{"formula": "Ca2PuN2", "sg": "R-3m", "xc": "r²SCAN+rVV10", "magnetic moment [μB per formula unit]": 0.00}
{"formula": "YPbCo3O7", "sg": "Cm", "xc": "PBE+U", "magnetic moment [μB per formula unit]": 0.00}
{"formula": "SrNi2P4", "sg": "Fddd", "xc": "PBE", "magnetic moment [μB per formula unit]": 0.00}
{"formula": "AmP", "sg": "Fm-3m", "xc": "r2SCAN", "magnetic moment [μB per formula unit]": 6.0}
{"formula": "Co₅CuO₈", "sg": "R3̄m", "xc": "r2SCAN", "magnetic moment [μB per formula unit]": 0.00}
{"formula": "VZn₂S₄", "sg": "I4̄", "xc": "AM05", "remark": "another spin order may be lower", "magnetic moment [μB per formula unit]": 1.00}
{"formula": "Ho2C2Te", "sg": "C2/m", "xc": "r2SCAN", "remark": "4f moments left out", "magnetic moment [μB per formula unit]": 0.00}
{"formula": "RhIrMnHf", "sg": "F4̄3m", "xc": "LDA", "magnetic moment [μB per formula unit]": 4.73}